Task: estimate the r²SCAN result for Co1 Mn2 Si1 (space group I4/mmm, No. 139).
Answer: mean Bader charge (Mn) 0.28 e, mean Bader charge (Co) -0.39 e and mean Bader charge (Si) -0.17 e

Q: What does r²SCAN with HSE06's shift give for a-Ti0.62Hf0.38O2 (remark: a learned potential made the glass)?
A: The computed Tauc gap is 4.106 eV and the refractive index at 633 nm is 2.290.

Q: What does r²SCAN give for Li1 Mo3 O6 (0001) (space group P6322, No. 182)?
A: The surface energy is 0.36 J/m².

Q: What does r²SCAN+rVV10 give for Tl3Sr2USe6 (space group C2/m)?
A: The electrons per atom (filled shells, Se 4p) is 4.7 and the band centre from the valence band top (filled shells, Se 4p) is -1.69 eV.

Q: What does r²SCAN give for Ag1 La1 Pd1 Zn1 (space group R3m, No. 160)?
A: The electrons per atom (filled shells, La 5d) is 2.3, the band centre from the Fermi level (filled shells, La 5d) is -2.34 eV, the electrons per atom (filled shells, La 4f) is 0.2, the band centre from the Fermi level (filled shells, La 4f) is -2.24 eV, the electrons per atom (filled shells, Pd 4d) is 9.4 and the band centre from the Fermi level (filled shells, Pd 4d) is -3.22 eV.

Q: What does HSE06 + SOC give for p-type conduction in Ba3 Ga2 Sb4 (space group C2/m, No. 12)?
A: The highest power factor over relaxation time (300 K) is 4.7 ×10¹⁰ W/(m K² s), the highest power factor over relaxation time (600 K) is 8.9 ×10¹⁰ W/(m K² s) and the highest power factor over relaxation time (900 K) is 7.6 ×10¹⁰ W/(m K² s).

Task: estimate the r²SCAN+rVV10 result for Nb2B3(010) on top of W2C(010).
Answer: work of separation 4.82 J/m², shortest distance across 2.19 Å and contact potential -0.59 eV

Q: What does HSE give for Ni2AuSn2 (space group P3m1) (at 6 GPa)?
A: The lowest optical phonon at the zone centre (negative if imaginary) is 79.22 cm⁻¹.

Q: What does r²SCAN give for Au8InGa2 (space group C2/m)?
A: The mean Bader charge (Au) is -0.30 e, the mean Bader charge (In) is 0.87 e and the mean Bader charge (Ga) is 0.77 e.

Q: What does r²SCAN give for Pd4 Rh1 Y5 (space group P4/mmm, No. 123)?
A: The states at the Fermi level is 0.57 per eV per atom.

Task: estimate the r²SCAN+rVV10 result for As1 Bi1 Y3 (space group Pnma, No. 62).
Answer: electrons per atom (filled shells, As 4s) 1.5, band centre from the Fermi level (filled shells, As 4s) -11.23 eV, electrons per atom (filled shells, As 4p) 3.8 and band centre from the Fermi level (filled shells, As 4p) -3.26 eV

Q: What does a dielectric-dependent hybrid + SOC give for the β-Al0.25In0.25Ga1.5O3–β-In0.25Ga1.75O3 heterointerface grown on β-Ga2O3(001) (remark: this method failed a lab check: barrier for holes)?
A: The hole barrier from the first layer into the second is -0.0101 eV.

Task: estimate the r²SCAN+U result for SrLa3Mn4O12 (space group Im-3m).
Answer: electrons per atom (filled shells, O 2p) 5.0 and band centre from the Fermi level (filled shells, O 2p) -4.21 eV

Task: estimate the r²SCAN result for Ba3 Br5 Cl1 (space group Amm2, No. 38).
Answer: mean distance from Cl to its 4 nearest neighbours 3.483 Å

Task: estimate the r²SCAN with HSE06 band edges result for Si vacancy in Mg2SiSe4 (space group Pnma).
Answer: transition level above valence band (-3/-4) 2.56 eV and transition level below conduction band (-3/-4) 0.51 eV

Task: estimate the r²SCANh result for Ge7 O40 Si1 Sn24 (space group P1, No. 1).
Answer: formation energy -1.50 eV per atom